Calculated properties

formula & space group & functional & remark & result \\
\hline
monoclinic BaPd$_{2}$In$_{2}$ & P2$_{1}$/m & r2SCAN+rVV10, harmonic & - & ω$_{upper}$/ω$_{lower}$ of the lowest phonon gap (r2SCAN, 1 if none) 1; zero-point energy (ZPE) calculated with r2SCAN 18.9 meV atom⁻¹; r²SCAN-calculated S$_{vib}$ at 298 K 229.0 J/(mol K) \\
orthorhombic YScS$_{3}$ & Pnma & r2SCAN & - & isochoric heat capacity C$_{V}$ at T = 50 K 25.0 J/(mol K); isochoric heat capacity C$_{V}$ at T = 100 K 64.0 J/(mol K); isochoric heat capacity C$_{V}$ at T = 200 K 101.5 J/(mol K); isochoric heat capacity C$_{V}$ at T = 298 K 113.5 J/(mol K); isochoric heat capacity C$_{V}$ at T = 600 K 121.5 J/(mol K); isochoric heat capacity C$_{V}$ at T = 1000 K 123.5 J/(mol K) \\
monoclinic Ag(C$_{4}$H$_{4}$N$_{2}$)(NO$_{2}$) & C2/c & r2SCAN+rVV10 & - & isochoric heat capacity C$_{V}$ at T = 50 K 55 J/(mol K); isochoric heat capacity C$_{V}$ at T = 100 K 94 J/(mol K); isochoric heat capacity C$_{V}$ at T = 200 K 130 J/(mol K); isochoric heat capacity C$_{V}$ at T = 298 K 161 J/(mol K); isochoric heat capacity C$_{V}$ at T = 600 K 238 J/(mol K); isochoric heat capacity C$_{V}$ at T = 1000 K 287 J/(mol K) \\
amorphous Si64Ba36 oxide & - & r2SCAN+rVV10 & a learned potential made the glass & phonon entropy at 300 K 2.37 k_B per atom; zero-point energy 86.0 meV atom⁻¹ \\